First-principles data

hybrid DFT (HSE06) gives Zn2MoO4 (zinc molybdenum oxide) (space group C2/c, no. 15) an average distance from the Mo site to its 4 nearest neighbors of 1.809 Å.